Computed values

formula & symmetry & functional & remark & result \\
\hline
Cs₂Fe(SO₄)F₂ & P2₁/m & r2SCAN+U & the magnetic order is undecided & magnetic moment per atom 0.40 Bohr magnetons per atom \\
HoNi2Si2 & I4/mmm & r2SCAN meta-GGA & - & formation energy -0.88 eV atom⁻¹ \\